LuYRh2 (space group Fm-3m) (wavelength: 633, thickness: 10) was studied in r2SCAN meta-GGA, where its b* (yellowness/blueness) equals 24, its C*_ab equals 24, its solar-weighted absorptance of a planar surface equals 39 %, its daylight transmittance at a film thickness of 10 nm equals 46 %, its hyperbolic window width ΔE equals 0.00 eV and its difference in reflectivity between polarization directions at a wavelength of 633 nm equals 0 points. rhombohedral HfKSe₂ (space group #166) (wavelength: 633, thickness: 10) was studied in r2SCAN meta-GGA, where its b* (yellowness/blueness) equals -23, its C*_ab equals 23, its solar-weighted absorptance of a planar surface equals 63 %, its luminous transmittance T_lum at a film thickness of 10 nm equals 83 % and its hyperbolic window width ΔE equals 1.11 eV. Within DFT (PBEsol), cubic PdIrLu₂ (space group #225) (wavelength: 633, thickness: 10) is found to have a b* (yellowness/blueness) of 16, a C*_ab of 16, a solar-weighted absorptance of a planar surface of 40 %, a daylight transmittance at a film thickness of 10 nm of 37 %, a hyperbolic window width ΔE of 0.00 eV and a difference in reflectivity between polarization directions at a wavelength of 633 nm of 0 points. Within DFT (PBEsol), rhombohedral GaPd₂Sr (space group #166) (wavelength: 800, thickness: 10) is found to have a b* (yellowness/blueness) of 3, a C*_ab of 3, a solar-weighted absorptance of a planar surface of 36 %, a daylight transmittance at a film thickness of 10 nm of 44 %, a hyperbolic window width ΔE of 0.00 eV and a difference in reflectivity between polarization directions at a wavelength of 800 nm of 52 points. Within r2SCAN meta-GGA, AgBr2 (space group C2/m) (wavelength: 700, thickness: 10) is found to have a b* (yellowness/blueness) of 13, a C*_ab of 14, a solar-weighted absorptance of a planar surface of 62 %, a daylight transmittance at a film thickness of 10 nm of 77 %, a hyperbolic window width ΔE of 1.10 eV and a difference in reflectivity between polarization directions at a wavelength of 700 nm of 55 points. Within r2SCAN meta-GGA, orthorhombic Zn₂Pd (space group #62) (wavelength: 633, thickness: 10) is found to have a b* (yellowness/blueness) of 10, a C*_ab of 10, a solar-weighted absorptance of a planar surface of 29 %, a daylight transmittance at a film thickness of 10 nm of 24 %, a hyperbolic window width ΔE of 0.00 eV and a difference in reflectivity between polarization directions at a wavelength of 633 nm of 14 points. hexagonal Pt₂Pd₃Ba (space group #191) (wavelength: 633, thickness: 10) was studied in DFT (PBEsol), where its b* (yellowness/blueness) equals 4, its C*_ab equals 5, its solar-weighted absorptance of a planar surface equals 36 %, its daylight transmittance at a film thickness of 10 nm equals 22 %, its hyperbolic window width ΔE equals 0.00 eV and its difference in reflectivity between polarization directions at a wavelength of 633 nm equals 16 points. Within DFT (PBEsol), hexagonal GaCu₃Sr₄ (space group #187) (wavelength: 555, thickness: 10) is found to have a b* (yellowness/blueness) of 15, a C*_ab of 16, a solar-weighted absorptance of a planar surface of 34 %, a daylight transmittance at a film thickness of 10 nm of 55 %, a hyperbolic window width ΔE of 0.00 eV and a difference in reflectivity between polarization directions at a wavelength of 555 nm of 35 points. Within DFT (PBE), monoclinic Cu₂KS₂ (space group #12) (wavelength: 633, thickness: 10) is found to have a b* (yellowness/blueness) of 2, a C*_ab of 2, a solar-weighted absorptance of a planar surface of 72 %, a luminous transmittance T_lum at a film thickness of 10 nm of 80 % and a hyperbolic window width ΔE of 0.31 eV.